{"compound": "Gd5In3O", "space_group": "I4/mcm", "method": "DFT-r2SCAN", "gadolinium phonon band centre [1/cm]": 90, "indium phonon band centre [1/cm]": 99, "oxygen phonon band centre [1/cm]": 353}